With r²SCAN+U, we obtain for La2MgWO6 in P-1 a magnitude of the Mg quadrupole coupling constant of 3.42 MHz, a max. NQR freq. (Mg) of 0.963 MHz, a zz component of the W electric-field-gradient tensor in its principal axis system of -18.2 ×10²¹ V/m² and an asymmetry parameter η of the W EFG tensor of 0.62.